r2SCAN run on orthorhombic CoNiRhV (Pmmm, #47), (111) face, top layer CoNiRhV, then CoNiRhV finished: surface energy per unit area = 2.32 J/m2
DD-RSH-CAM run on monoclinic Ga₇N₈Sc (Cm, #8), substitutional Mg impurity at the Sc site (MgSc) (remark: further charges may be stable) finished: E(0/-) - E_VBM = 0.92 eV, E_CBM - E(0/-) = 2.84 eV
HSE06 run on non-crystalline 75.8SiO₂–14.3La₂O₃–9.9Al₂O₃ (mol%) (remark: a learned potential made the glass) finished: theoretical bandgap with tail states = 5.676 eV
r2SCAN run on orthorhombic Au₃Bi₄Pd (Pmm2, #25) finished: lightness in the CIE L*a*b* color space = 86, a* coordinate in CIELAB color space = 1, yellowness (b*) = 4, C*ab = 5
r2SCAN run on monoclinic As₂Au (C2/c, #15) finished: average interband dielectric loss factor ε″ over the 800–2500 nm band = 13
r2SCAN run on rhombohedral Hf₆N₇Ta (R3̄, #148) finished: mean atomic volume = 11.4 Å^3/atom
r2SCAN run on orthorhombic CaGa₂Ge₂Sr₂ (Immm, #71) finished: modulus of rigidity = 32.2 GPa, tensile modulus = 78.4 GPa, ν = 0.22, theoretical density = 4.48 g/cm³, bulk modulus of elasticity = 45.5 GPa, universal anisotropy index A^U = 0.43
r2SCAN run on HfZn5 (Cmmm) finished: spectral extent of optical hyperbolicity = 0.00 eV, average interband dielectric loss factor ε″ over the 800–2500 nm band = 30